formula & space group & theory & remark & direct absorption onset at α = 1 μm⁻¹ [eV] & theoretical blueshift of the absorption onset from the bandgap [eV] & direct absorption onset at α = 10 μm⁻¹ [eV] & optical absorption coefficient for vertical transitions at a wavelength of 589 nm [per μm] & ideal solar cell efficiency η (thickness L = 0.5 μm, direct absorption) [%] \\
\hline
C12H24B2F8Na5NdO21 & #155 & r2SCAN+rVV10 shifted to the HSE06 gap & 4f levels left out & 7.20 & 0.22 & 7.42 & 0.00 & 0.0 \\
Ti(NO3)4 (titanium nitrate) & #14 & r2SCAN+rVV10 shifted to the HSE06 gap & - & 4.72 & 0.03 & 5.28 & 0.00 & 0.0 \\
CsBa2Fe2F11 & I4/mmm & r2SCAN+U shifted to the HSE06 gap & - & 5.23 & 0.08 & 6.27 & 0.00 & 0.0 \\
C5H5ClN4 & #64 & r2SCAN+rVV10 shifted to the HSE06 gap & - & 3.96 & 0.06 & 5.00 & 0.00 & 0.0 \\